Simulation summary

r²SCAN+rVV10 predicts that NiCl2O8 (space group R-3, #148) (remark: without LO-TO splitting) has a highest-frequency Γ mode without LO–TO splitting of 1312 cm⁻¹.
r2SCAN meta-GGA predicts that Mn4Pt3 (space group R3, #146) (at 10 GPa) (remark: not the ground state) has a net magnetization of 2.33 μB per atom.
r2SCAN meta-GGA predicts that Al6AgCu5 (space group P2/m, #10) has a Cu 3d electron count per atom (filled states) of 9.7, a DOS-weighted average of E − EF over occupied Cu 3d states of -4.29 eV, an Ag 4d electron count per atom (filled states) of 9.7, a DOS-weighted average of E − EF over occupied Ag 4d states of -6.89 eV, an Al 3p electron count per atom (filled states) of 2.6 and a DOS-weighted average of E − EF over occupied Al 3p states of -4.72 eV.
HSE06 hybrid DFT gives the (001) facet of MoScCa2O6 (space group P21/c, #14) (terminated by 2 O, with ScMo beneath, from the bulk band edges) a surface electron affinity of 3.42 eV.
r2SCAN meta-GGA predicts that ruthenium at the indium position in a-O-In-Ga-Zn (14.3 at.% In, 14.3 at.% Ga and 14.3 at.% Zn, balance O) (mean over sites, Fermi level at the valence band's top, against hcp Ru and tetragonal In) (remark: the same calculation in HSE06 failed its lab check; a learned potential made the glass) has a defect formation energy (q = +3) of 1.02 eV, a defect formation energy (q = +2) of 0.67 eV, a defect formation energy (q = +1) of 1.43 eV, a defect formation energy (q = 0) of 3.05 eV and a defect formation energy (q = -1) of 5.77 eV.
r2SCAN meta-GGA predicts that BiRu2La5 (space group I4/mcm, #140) has a modulus of the bismuth nuclear quadrupole coupling e²Qq/h of 107 MHz and a highest nuclear quadrupole resonance frequency of bismuth of 17.8 MHz.
r2SCAN meta-GGA gives UMgPb2O6 (space group P21/c, #14) (remark: with spin-orbit coupling) an energy relative to competing phases of 41 meV atom⁻¹.
r²SCAN+rVV10 gives C12H18BrN4O3Re (space group P-1) a mean net atomic charge of N from Bader analysis of -1.00 e, a mean net atomic charge of H from Bader analysis of 0.12 e, a mean net atomic charge of Re from Bader analysis of 1.55 e, a mean net atomic charge of C from Bader analysis of 0.39 e, a mean net atomic charge of O from Bader analysis of -1.22 e and a mean net atomic charge of Br from Bader analysis of -0.74 e.
DFT (PBEsol) predicts that the (100) surface of SrMnRhGe2 (space group I-4m2) (4.1 Å film) has a specific surface energy of 1.34 J m-2.
r²SCAN+rVV10 shifted to the HSE06 gap predicts that Rb2Cr2GeSe6 (space group C2/m) has a refractive index at 589 nm for light polarized at 38° to a of 2.80, an index of refraction at 589 nm for light polarized 35° from the c-axis of 2.79 and an index of refraction at 589 nm along a principal axis tilted 43° from b of 2.87.
r2SCAN meta-GGA predicts that NbSn2 (space group P6222) has a mean Nb Bader volume of 17.5 Å3 and a mean Sn Bader volume of 22.3 Å3.
HSE06 hybrid DFT predicts that CoPd4Ni2Cu (space group P4mm) (+2% biaxial strain in the (001) plane) (remark: doubtful: it relaxed to a cell whose proportions differ from the given one's by over 8%) has a density of states N(E) averaged over approximately EF ± 0.2 eV of 0.418 states/eV per atom, a spin polarisation near the Fermi level of -58.13 %, a maximum local spin moment of 2.310 μ_B, an energy difference ΔE with respect to the unstrained lattice of 2.355 meV atom⁻¹ and a mean in-plane stress σ∥ (positive = tensile) of 0.124 GPa.
r2SCAN meta-GGA gives eta-carbide-type Ir2Ti4O a plasma frequency ωp of 1.92 eV, a root-mean-square Fermi velocity of 1.57 ×10⁵ m/s, a ρ0λ product of 24.6 ×10⁻¹⁶ Ω m² and a transport spin polarization of 10 %.
HSE06+D3 gives an isolated sheet of Hf3Se4Te2 (space group C2/m, #12) (2 layers) a cleavage energy Ecl of 0.26 J m-2.
MGGAC gives EuI2 (space group Pnma, #62) a net magnetization of 2.33 μB per atom.
HSE06 hybrid DFT predicts that WTa7 (space group Cmmm, #65) (remark: without LO-TO splitting) has a highest-frequency Γ mode without LO–TO splitting of 174 cm⁻¹.